Calculated properties

According to mBEEF, Si2H8NO2P in P21/c has a computed band-gap energy of 3.5 eV. At the DFT (r2SCAN) level, Ho$_4$NiB$_{14}$ in P4/mnc shows a product of resistivity and electron mean free path along the least favourable axis of 48.2 ×10⁻¹⁶ Ω m².